First-principles data

Task: estimate the PBEsol result for cubic zinc sulfide (ZnS) (P = 2.5 GPa).
Answer: overall Grueneisen parameter (T = 300 K) 0.668, C_p(300 K) 44.70 J/(mol K) and S_298.15 57.80 J/(mol K)
Experiment gives ZnS (sphalerite, F-43m) at ambient pressure a heat capacity of 10.8 cal/(mol K) (298 K). Experiment gives ZnS (zinc blende, F-43m) at ambient pressure a standard entropy of 58 J/(mol K) (298 K). Experiment gives ZnS (zincblende, F-43m) at ambient pressure a Grüneisen parameter of -0.14 (low-temperature limit, from thermal expansion).